Simulation summary

When PtCuPS2 (Cmc21) is calculated with DFT (PBEsol), the unit cell volume (Z = 4) is 324.8 Å³.

When zinc-blende InAs (F-43m) is calculated with r2SCAN+rVV10, the cell volume (Z = 4) is 225.0 Å³ and the volume per atom is 28.13 Å³.